{"formula": "Ag3HfLiSe4", "sg": "P-43m, No. 215", "xc": "HSE", "unit cell volume [Å³]": 241.6, "number of formula units Z": 1, "volume per atom [Å³]": 26.84}
{"formula": "ITa2", "sg": "C2/m, No. 12", "xc": "GGA-PBEsol", "unit cell volume (Z = 2) [Å³]": 122.5}